Within DFT (PBEsol), Ag6LiInS4 (I222) is found to have a conventional cell volume (24 atoms) of 542.2 Å³ and a volume per atom of 22.59 Å³.

Within r2SCAN meta-GGA, intermetallic La$_{6}$RhPt$_{2}$ (P2$_{1}$/c) is found to have a conventional cell volume (18 atoms) of 563.4 Å³.